DFT (r2SCAN) predicts that AlLiO2 (P2/m) has a unit cell volume (Z = 3) of 93.48 Å³.

DFT (PBEsol) gives Ba2Cl3Br (P-3m1) a unit cell volume of 170.5 Å³, a number of formula units Z of 1 and a volume per atom of 28.42 Å³.

PBE+D3(BJ) gives 1T-VCl2 (P-3m1) (remark: not the ground state) a unit cell volume of 63.15 Å³, a number of formula units Z of 1 and a volume per atom of 21.05 Å³.

DFT (PBEsol) gives Pb4Zn4S7Se (Cm) a unit cell volume of 754.8 Å³ and a number of formula units Z of 2.

DFT (r2SCAN) gives PdCa8 (Fm-3m) a unit cell volume of 1428 Å³, a number of atoms in the cell of 36 and a volume per atom of 39.66 Å³.

DFT (r2SCAN) predicts that RuCrBa2O6 (R-3m) has a unit cell volume (hexagonal axes) of 1215 Å³ and a number of atoms in the cell of 90.

DFT (r2SCAN) predicts that SnAg2Te2S (Cc) has a unit cell volume of 727.4 Å³, a number of atoms in the cell of 24 and a volume per atom of 30.31 Å³.

r2SCAN+rVV10 predicts that Bi3Ba6O2 (I4/mmm) has a unit cell volume of 799.5 Å³, a number of atoms in the cell of 22 and a volume per atom of 36.34 Å³.

hybrid DFT (HSE06) gives La2Ba2O2Se2S (C2/m) a unit cell volume of 489.0 Å³ and a number of formula units Z of 2.

DFT (PBEsol) predicts that V4CoRu3 (Im-3m) has a unit cell volume (16 atoms) of 205.2 Å³.

PET-MAD-S 1.6 (machine-learned potential) predicts that Sr2CdNBi (P4/mmm) has a unit cell volume (5 atoms) of 127.2 Å³.

DFT (r2SCAN) predicts that Mg3Hf5B8 (P-6m2) has a unit cell volume (Z = 1) of 207.8 Å³.

r2SCAN+rVV10 predicts that K2Rb3CsAs2 (P3m1) has a unit cell volume of 323.7 Å³, a number of atoms in the cell of 8 and a volume per atom of 40.46 Å³.

DFT (r2SCAN) predicts that IrNi2Fe2 (C2/m) has a unit cell volume of 243.4 Å³ and a number of formula units Z of 4.

DFT (PBEsol) gives AlRu3YSb (P-6m2) a unit cell volume (6 atoms) of 106.7 Å³.

DFT (PBEsol) predicts that HgPbSe2 (Pmc21) has a unit cell volume (8 atoms) of 258.1 Å³.

DFT (LDA) gives Zr4C3P (Pm-3m) a unit cell volume (8 atoms) of 110.7 Å³.

DFT (PBEsol) predicts that VTa2Si6 (C222) has a unit cell volume of 247.8 Å³, a number of formula units Z of 2 and a volume per atom of 13.77 Å³.

DFT (r2SCAN) gives CrCd3Se4 (P-42m) a unit cell volume of 220.6 Å³ and a number of atoms in the cell of 8.

PW91 predicts that NiCoGe2Si2 (R-3m) has a unit cell volume (hexagonal axes, 18 atoms) of 260.0 Å³ and a volume per atom of 14.45 Å³.

DFT (r2SCAN) predicts that B1 ZrN has a unit cell volume (8 atoms) of 96.57 Å³.

PET-OMat-S (machine-learned potential) gives AuCsS (Cmcm) a unit cell volume of 437.1 Å³ and a number of atoms in the cell of 12.

DFT (r2SCAN) gives Ta3N4 (I-4m2) a unit cell volume (Z = 20) of 1452 Å³.

DFT (r2SCAN) gives ordered Ta0.8Nb0.2C (I4/m) a unit cell volume of 222.8 Å³ and a number of atoms in the cell of 20.

MACE-MPA-0 (machine-learned potential) gives Ga2PSb (P-4m2) a unit cell volume of 99.84 Å³, a number of formula units Z of 1 and a volume per atom of 24.96 Å³.

DFT (PBE) predicts that TiMoAl6 (P-1) has a unit cell volume of 123.7 Å³ and a number of atoms in the cell of 8.

DFT (PBE) gives rock-salt ScP (Fm-3m) a unit cell volume (8 atoms) of 150.2 Å³.

r2SCAN+D4 predicts that ScZrTe4 (P2/m) has a unit cell volume of 185.4 Å³ and a number of atoms in the cell of 6.

DFT (r2SCAN) predicts that Yb2MoN4 (Pnma) has a unit cell volume of 369.6 Å³, a number of atoms in the cell of 28 and a volume per atom of 13.20 Å³.

hybrid DFT (HSE06) gives La3ScS (Pm-3m) a unit cell volume (5 atoms) of 172.8 Å³.

Stillinger-Weber (force field) gives HgCd4S4Se (Cm) a unit cell volume of 509.0 Å³ and a number of atoms in the cell of 20.

TM gives HgCdBeSe3 (Cm) a unit cell volume (Z = 2) of 289.4 Å³.